Calculated properties

Within PBEsol, rhombohedral Al9LaSr2 (No. 166) is found to have an elastic constant C33 of 123.2 GPa, an elastic constant C44 of 39.00 GPa, a ν (Hill average) of 0.239, an aggregate compressional wave velocity V_P of 5.626 km/s, a polycrystalline shear wave velocity of 3.295 km/s and a Debye temperature Θ_D from the average sound velocity of 393.1 K.
tetragonal Cd2S4Sn (No. 82) was studied in r²SCAN+rVV10, where its effective mass of holes in the a–b plane equals 0.87 m₀ and its hole effective mass along c equals 1.0 m₀.
Within r2SCAN, monoclinic Ba5Pd2Zn5 (No. 12) is found to have a ρ × λ (worst axis) of 31.4 ×10⁻¹⁶ Ω m².
cubic Cu2MgSc(110) surface (No. 225) (film thickness 8.9 Å) was studied in r2SCAN, where its workfunction equals 3.6 eV.
Within r2SCAN, tetragonal MoNTa (No. 129) is found to have a D(E) averaged from about 0.2 eV below to about 0.2 eV above E_F of 0.255 states/eV per atom.
Within r2SCAN, rhombohedral Ca2CdSe4Zn (No. 160) (remark: without LO-TO splitting) is found to have a highest optical phonon frequency at Γ of 270 cm-1.
triclinic I10RuY6(010) surface (No. 2) (outermost layer I, subsurface I and YI) was studied in r²SCAN+rVV10, where its outward displacement of the outermost I atoms relative to the slab centre equals 0.02 angstrom.
Within r2SCAN, trigonal Cs3F9Na2Zn (No. 164) is found to have a Curie temperature (Tc) of 76 K, a magnetic ordering temperature in the mean-field approximation of 135 K, a Weiss temperature of 56 K and a spin-wave bandwidth of 481 meV.
Within PBEsol, a Nb_In center in Cu3Au-type InPt3 (1-in-8 replacement) (remark: doubtful) is found to have a substitution energy of -2.1 eV.
CaBe2Ge2-type GdIr2Si2(101) surface was studied in r²SCAN+rVV10, where its workfunction equals 3.7 eV.
Within r²SCAN+rVV10 shifted to the HSE06 gap, orthorhombic AgBaPmTe3 (No. 63) is found to have a long-wavelength refractive index of 2.84, a high-frequency dielectric constant of 8.04, an index of refraction n for 589 nm light of 3.25, a static electronic birefringence of 0.071, a birefringence Δn at 589 nm of 0.033 and a lowest photon energy with direct absorption coefficient α_dir ≥ 1 μm⁻¹ of 1.70 eV.
A V_Sb center in trigonal BaMg2Sb2 (No. 164) (at the allowed chemical potentials that minimize its formation energy) was studied in r²SCAN+rVV10 with HSE06 band edges (remark: further charges may be stable), where its formation energy for E_F in the middle of the band gap equals 1.44 eV.
cubic Cl3CsPb (No. 221) was studied in HSE06, where its calculated minimum direct band gap equals 2.65 eV, its calculated band-gap energy (incl. SOC) equals 1.36 eV and its calculated E_g^dir (with SOC) equals 1.36 eV.
monoclinic BeO2Rb2 (No. 12) was studied in r2SCAN, where its distance to the convex hull equals 13 meV atom⁻¹, its cohesive energy equals 4.14 eV atom⁻¹ and its theoretical density equals 3.54 g cm⁻³.
hexagonal KO7SbZn4 (No. 186) was studied in r2SCAN, where its E_f equals -1.7 eV atom⁻¹.
tetragonal Ge3InRh4Sr2 (No. 115) was studied in r2SCAN, where its average Sr Bader charge equals 1.40 e, its average Rh Bader charge equals -0.79 e, its average In Bader charge equals 0.43 e and its average Ge Bader charge equals -0.02 e.
rhombohedral La3Pd8Sr (No. 160) was studied in r2SCAN, where its mean Bader basin volume V_Bader of Sr equals 17.2 Å3, its mean Bader basin volume V_Bader of La equals 21.2 Å3 and its mean Bader basin volume V_Bader of Pd equals 19.9 Å3.
Within r2SCAN, monoclinic AgAu5In (No. 15) is found to have a 4d-projected electron count per Ag site in the occupied bands of 9.9, a centre of gravity of the occupied Ag 4d states with respect to the Fermi energy of -4.45 eV, a 5d-projected electron count per Au site in the occupied bands of 9.7, a centre of gravity of the occupied Au 5d states with respect to the Fermi energy of -4.46 eV, a 5s-projected electron count per In site in the occupied bands of 1.4 and a centre of gravity of the occupied In 5s states with respect to the Fermi energy of -5.82 eV.
Within revTPSS, tetragonal AgLa4MgPb2 (No. 123) (1:1 superlattice) (remark: doubtful: it includes the strain energy of another functional's geometry) is found to have an E_f of -0.4 eV atom⁻¹.
TaMoTeF15 (P-3) was studied in r²SCAN+rVV10, where its E_f equals -2.8 eV atom⁻¹.
tetragonal NPdRuSr2 (No. 123) was studied in r2SCAN (remark: elastically unstable), where its theoretical density equals 6.14 g cm⁻³.
tetragonal AgAlAu2 (No. 139) was studied in r2SCAN, where its ρ × λ (worst axis) equals 8.97 ×10⁻¹⁶ Ω m².
Within r2SCAN, hexagonal CuKTe(11-20) surface (No. 194) (film thickness 6.6 Å) is found to have a surface energy γ of 0.4 J/m2.
orthorhombic Ca3InRh (No. 69) was studied in r2SCAN, where its E_f equals -0.4 eV atom⁻¹.
hexagonal Ta3Zr4 (No. 191) was studied in r2SCAN, where its real dielectric function ε_1(633 nm) equals -3.5 and its imaginary relative permittivity (2nk) at 633 nm equals 28.
K3Na6As2P (Immm) (+3% biaxial strain in the (010) plane, other dimensions held) was studied in PET-OMat-S (machine-learned potential) (remark: without LO-TO splitting), where its highest optical phonon frequency at Γ equals 190 cm-1.
tetragonal AuCuNi2(100) surface (No. 119) (film thickness 5.5 Å) was studied in HSE06 (remark: doubtful), where its spin polarisation near the Fermi level equals -1.83 %.
rhombohedral CsIrS2 (No. 166) was studied in r2SCAN, where its electron mass m* in the basal (ab) plane equals 0.39 m₀ and its electron effective mass along the c axis equals 0.64 m₀.
triclinic Bi7Nb3O18 (No. 1) was studied in r²SCAN shifted to the HSE06 gap, where its refractive index n for 589 nm light polarised at 24° to the c axis equals 2.42, its RI (λ = 589 nm, close to the ac-plane normal) equals 2.47 and its refractive index for 589 nm light polarised at an angle of 28° to the a-axis equals 2.50.
Within r2SCAN, monoclinic Cu2SSe2Zr (No. 12) is found to have a distance between the nearest copper and sulfur atoms of 2.24 angstrom, a distance between the nearest copper and selenium atoms of 2.38 angstrom and a distance between the nearest zirconium and selenium atoms of 2.59 angstrom.
Within the Bethe-Salpeter equation for an X-ray absorption spectrum (on r²SCAN's bands), orthorhombic F12S2Si (No. 58) is found to have a BSE absorption cross-section at the first S K-edge peak of 1.49 Mb.
Within r²SCAN+rVV10, rhombohedral CeK3Se8U3 (No. 166) is found to have an electric field gradient (EFG) V_zz at potassium nuclei of -1.08 ×10²¹ V/m², a quadrupole asymmetry parameter for potassium of 0.68, a magnitude of the K quadrupole coupling constant of 1.58 MHz and a K NQR frequency ν_NQR (highest line) of 0.847 MHz.